Calculated properties

LiMgPdSn-type AlCrVTi by hybrid HSE06, Reuss's bound at 300 K → Reuss bulk modulus at 300 K by HSE06 116.1 GPa